First-principles data

Ca3B2N4 [Pnnm] / r2SCAN with spin–orbit coupling / valence-band spin-splitting energy: 0.00 meV / valence-band spin-splitting strength α_v: 0.00 eV Å / spin-splitting energy ΔE (CB): 0.00 meV / spin-splitting coefficient α for conduction electrons: 0.00 eV Å